In4Pd2IrBa in R-3m by r2SCAN => energy above the convex hull 54 meV per atom, cohesive energy per atom 3.87 eV atom⁻¹, DOS at E_F 0.42 per eV per atom, band value of the electronic specific heat coefficient 7.84 mJ/(mol K²), calculated density 8.92 g/cm^3, E_form (SOC) -0.492 eV atom⁻¹
Cr2CeNa3Se6 in C2/m by r2SCAN => energy above the convex hull 54 meV per atom, cohesive energy per atom 3.79 eV atom⁻¹, DOS at E_F 0.27 per eV per atom, band value of the electronic specific heat coefficient 7.6 mJ/(mol K²), calculated density 4.72 g/cm^3